When Hf3GeO8 (P-43m) is calculated with r²SCAN (remark: signs depend on the cell's orientation), the piezoelectric stress coefficient e14 is -0.82 C/m². When delta1-LiZnPO4 is calculated with r²SCAN (remark: signs depend on the cell's orientation), the piezoelectric stress coefficient e15 is -0.16 C/m², the piezoelectric stress coefficient e24 is 0.13 C/m², the piezoelectric stress coefficient e31 is -0.12 C/m², the piezoelectric stress coefficient e32 is 0.08 C/m² and the piezoelectric stress coefficient e33 is -0.03 C/m².